Computed values

TiP2 (space group P6/mmm) by r2SCAN => volume of the unit cell (3 atoms) 43.85 Å³, volume per atom 14.62 Å³
HfCu4Al (space group F-43m) by MACE-MPA-0 (machine-learned potential) => volume of the unit cell (24 atoms) 327.4 Å³
ZrSi3 (space group Cmcm) by r2SCAN => volume of the unit cell 542.1 Å³, number of formula units Z 8
Cd2P3I (space group C2/c) by PET-OMat-S (machine-learned potential) => volume of the unit cell 594.4 Å³, number of formula units Z 4
orthorhombic lanthanum manganite by r2SCAN => volume of the unit cell (Z = 4) 240.4 Å³
Y2GaSn (space group P2_1/m) by r2SCAN => volume of the unit cell (8 atoms) 205.5 Å³, volume per atom 25.69 Å³
Eu3In2P4 (space group Pnnm) by B3LYP => volume of the unit cell (18 atoms) 496.3 Å³
Ti2Ni2Cu (space group P4/mbm) by r2SCAN => volume of the unit cell (Z = 2) 132.6 Å³
Mg2Ge3 (space group C2/m) by PBEsol => volume of the unit cell (10 atoms) 189.6 Å³
CsCl-type MgAu by EAM (force field) => volume of the unit cell (Z = 1) 38.17 Å³
epsilon-tantalum mononitride (space group P-62m) by SCAN => volume of the unit cell 67.64 Å³, number of atoms in the cell 6
TiSi5O12 (space group P2) by r2SCAN+U => volume of the unit cell 242.6 Å³, number of atoms in the cell 18
rutile germania by r2SCAN => volume of the unit cell 55.86 Å³, number of atoms in the cell 6
Rh2Cu3 (space group I4/mmm) by HSE06 (remark: doubtful) => volume of the unit cell 129.4 Å³, number of atoms in the cell 10
Ho2Te4O11 (space group C2/c) by r2SCAN => volume of the unit cell (68 atoms) 976.5 Å³, volume per atom 14.36 Å³
Na3Cu3O2S (space group R-3m) by r2SCAN => volume of the unit cell (hexagonal axes, 27 atoms) 433.4 Å³
Nb6AlSn (space group Pm-3) by PBEsol => volume of the unit cell (Z = 1) 140.6 Å³
KLaSn2O6 (space group Pmn2_1) by r2SCAN => volume of the unit cell (20 atoms) 266.0 Å³
Ba7SiO4(BO3)3Br (space group P63mc) by r2SCAN => volume of the unit cell 820.5 Å³, number of formula units Z 2
CoInAl2 (space group Cmcm) by r2SCAN => volume of the unit cell (Z = 4) 254.3 Å³
NiAs-type PtBi (space group P63/mmc) by r2SCAN => volume of the unit cell 92.36 Å³, number of formula units Z 2, volume per atom 23.09 Å³
Pr6Fe16Ge7 (space group Fm-3m) by PBE => volume of the unit cell (Z = 4) 1919 Å³
Y2VPO8 (space group I-4m2) by r2SCAN => volume of the unit cell (Z = 2) 304.1 Å³
GeAs (space group C2/m) by r2SCAN => volume of the unit cell (Z = 12) 635.0 Å³
Hf5O2 (space group C2/c) by r2SCAN => volume of the unit cell 457.5 Å³, number of atoms in the cell 28, volume per atom 16.34 Å³
tetragonal silicon disulfide (space group I-42d) by MS2 => volume of the unit cell 269.7 Å³, number of formula units Z 4, volume per atom 22.47 Å³
Ti2PdPtGeSi (space group Pmm2) by PBE => volume of the unit cell 104.2 Å³, number of atoms in the cell 6
lithium manganese orthosilicate (space group P1) by r2SCAN+U => volume of the unit cell 169.6 Å³, number of formula units Z 2
GaGe2Bi (space group I-42d) by PBEsol => volume of the unit cell (Z = 4) 436.5 Å³
BaZn3(NH2)3ClF4 (space group P1) by HSE06 => volume of the unit cell (Z = 1) 241.7 Å³
monteponite (cadmium(II) oxide) by PET-OMat-S (machine-learned potential) => volume of the unit cell 109.5 Å³, number of formula units Z 4
Cu3Al (space group P-3m1) by EAM (force field) => volume of the unit cell 51.92 Å³, number of formula units Z 1, volume per atom 12.98 Å³